{"compound": "GeSn₃Te₃Se", "space_group": "Amm2, #38", "method": "PET-OMAD-S (machine-learned potential)", "remark": "without LO-TO splitting", "ω_max(Γ) [cm^-1]": 153}
{"compound": "wurtzstannite Cu₂HgGeS₄", "system": "neutral germanium vacancy, Ge-rich", "method": "r2SCAN", "defect formation energy (no ionic relaxation) [eV]": 3.81, "change in total magnetic moment [μB]": 1.9}
{"compound": "AlF₃ (0001) (R3̄c) with a Pt (111) (Fm3̄m) overlayer", "method": "r2SCAN+rVV10", "minimum distance across the interface d_min [angstrom]": 2.20, "interfacial dipole [eV]": -2.26}
{"compound": "Hf₀.₄₆Al₀.₂₉Ta₀.₂₅O₁.₉₈ glass", "method": "r2SCAN+rVV10", "remark": "a learned potential made the glass", "density ρ [g/cc]": 7.659, "elastic modulus (E) [GPa]": 138.055, "mean cation coordination number": 5.820, "average bond distance [angstrom]": 2.010, "energy of formation from the elements [eV per atom]": -3.392}
{"compound": "La₃TaO₇", "space_group": "Pnma, #62", "method": "HSE06", "calculated minimum direct energy gap [eV]": 5.11, "expt.": "La3TaO7 (orthorhombic weberite, Cmcm): band gap 4.6 eV"}
{"compound": "La₂CoNiSn₄", "space_group": "Amm2, #38", "method": "r2SCAN", "number of electrons in occupied 3d states per Ni atom": 8.9, "occupied Ni 3d band center relative to the Fermi level [eV]": -1.96, "number of electrons in occupied 5s states per Sn atom": 1.4, "occupied Sn 5s band center relative to the Fermi level [eV]": -7.79, "number of electrons in occupied 5p states per Sn atom": 2.8, "occupied Sn 5p band center relative to the Fermi level [eV]": -2.91}
{"compound": "MnFe3Ga2", "space_group": "C2/c", "method": "r2SCAN", "formation energy from the elements [eV per atom]": -0.09}
{"compound": "RbCrSnTe₃", "space_group": "P2₁/m, #11", "method": "r2SCAN+rVV10", "V_zz(Rb) [×10²¹ V/m²]": -3.32, "(V_xx − V_yy)/V_zz at the Rb site": 0.04, "Rb quadrupolar coupling magnitude [MHz]": 10.7, "highest ν_NQR(Rb) [MHz]": 5.37, "V_zz(Cr) [×10²¹ V/m²]": 0.57, "(V_xx − V_yy)/V_zz at the Cr site": 0.64}
{"compound": "Mg2Pd3Sb", "space_group": "C2/m", "method": "PBEsol", "volume [A^3/atom]": 16.3}
{"compound": "Cs₃AuGe₄", "space_group": "Pmmn, #59", "system": "[010] axis strained uniaxially by -1.5%", "method": "PBEsol", "calculated band gap [eV]": 0.88}
{"compound": "LaCe₂Y₃S₆", "space_group": "C2/m, #12", "method": "r2SCAN", "calculated band gap [eV]": 0.00}
{"compound": "CaSc2AlO", "space_group": "P4/mmm", "method": "SevenNet-0 (machine-learned potential)", "Voigt–Reuss–Hill shear modulus [GPa]": 45.05, "Young's modulus (Voigt–Reuss–Hill average) [GPa]": 115.3, "elastic stiffness coefficient c11 [GPa]": 145.3, "elastic stiffness coefficient c12 [GPa]": 74.14, "elastic stiffness coefficient c13 [GPa]": 49.38, "elastic stiffness coefficient c33 [GPa]": 150.9}